Simulation summary

crystal & symmetry & system & functional & result \\
\hline
AgTi4S8 & C2/m & - & DFT (r2SCAN) & volume-specific absorption cross-section σ_abs/V of a small sphere in H₂O (400–700 nm) 15 μm²/μm³; volume-specific absorption cross-section σ_abs/V of a small sphere in H₂O (700–1350 nm) 5.0 μm²/μm³ \\
Sr2BiF2 & I4/mmm & - & DFT (r2SCAN) & wavelength at the reflectance minimum 440 nm; minimum reflectance of the dip 7 % \\
Ti3Cu2Ga4 & C2/m & - & DFT (r2SCAN) & average atomic basin volume of titanium from Bader analysis 11.3 Å³; average atomic basin volume of copper from Bader analysis 15.0 Å³; average atomic basin volume of gallium from Bader analysis 17.0 Å³ \\
In3Al13S21 & Cm & - & DFT (r2SCAN) & 11 component of the elastic stiffness tensor in Voigt notation 57.6 GPa; 12 component of the elastic stiffness tensor in Voigt notation 18.4 GPa; 13 component of the elastic stiffness tensor in Voigt notation 9.4 GPa; 22 component of the elastic stiffness tensor in Voigt notation 52.2 GPa; 23 component of the elastic stiffness tensor in Voigt notation 9.7 GPa; 33 component of the elastic stiffness tensor in Voigt notation 67.2 GPa \\
La6ZnSi2 & Immm & - & DFT (r2SCAN) & electronic density of states at the Fermi level N(E_F) 0.79 per eV per atom \\
RbKCa2P2 & P4mm & - & vdW-DF3-opt2 & calculated band gap E_g 1.4 eV \\
BaTaSe3 & P63/mmc & neutral tantalum vacancy (V_{Ta}), Ta-rich growth conditions & r2SCAN+rVV10 & unrelaxed defect formation energy 2.69 eV; net magnetic moment change Δμ 0.0 Bohr magnetons \\
C8H10K2N2Zn & C2/c & - & r2SCAN+rVV10 and r2SCAN & Fröhlich electron-phonon coupling parameter for holes 9.62; ⟨ħω_LO⟩ 28 meV \\
BaSrZn2O2Se2 & P3m1 & Se vacancy, site 1a at 0 0 0.7, in the growth that favours it most & r2SCAN with HSE06 band edges & formation energy with the Fermi level at midgap 1.39 eV \\
BaSr2S3 & P-3m1 & - & r2SCAN-L & E_form -2.4 eV/atom \\
ScFe2Ge2 & Pbcm & - & DFT (r2SCAN) & average Sc Bader charge 1.55 e; average Fe Bader charge -0.09 e; average Ge Bader charge -0.69 e \\
Hf3O3N2 & Cm & sulfur-on-nitrogen substitution (S_{N}), crystallographic site 2a located at 0.82, 0, 0.06 & r2SCAN with HSE06 band edges & (0/1+) thermodynamic transition level above the valence band edge 3.80 eV; (0/1+) thermodynamic transition level below the conduction band edge 0.75 eV; (1-/0) thermodynamic transition level above the valence band edge 3.96 eV; (2-/1-) thermodynamic transition level above the valence band edge 4.19 eV \\
Cu3ZnGe & R-3m & - & DFT (r2SCAN) & Fermi-level DOS projected onto Cu 3d orbitals (per eV per Cu atom) 0.081; Fermi-level DOS projected onto Zn 3d orbitals (per eV per Zn atom) 0.004; Fermi-level DOS projected onto Ge 4s orbitals (per eV per Ge atom) 0.047; Fermi-level DOS projected onto Ge 4p orbitals (per eV per Ge atom) 0.35 \\
potassium dithioferrate & C2/c & - & DFT (r2SCAN) & n(K 3p) per atom summed over filled states 6.0; DOS-weighted average of E − E_VBM over occupied K 3p states -13.64 eV; n(Fe 3d) per atom summed over filled states 6.3; DOS-weighted average of E − E_VBM over occupied Fe 3d states -3.65 eV; n(S 3p) per atom summed over filled states 4.9; DOS-weighted average of E − E_VBM over occupied S 3p states -2.55 eV \\
barium azide & P21/m & interstitial hydrogen (H_{i}), under the most favorable growth conditions for the defect & r2SCAN with HSE06 band edges & formation energy with the Fermi level at midgap 1.62 eV \\
K2Zn(SeO3)2 & R-3m & temperature: 300 K & DFT (r2SCAN) & median free path ℓ of the phonons that carry heat 4.5 nm; κ-weighted median phonon speed 2.5 km s⁻¹; median phonon lifetime (heat-carrying modes) 1.8 ps \\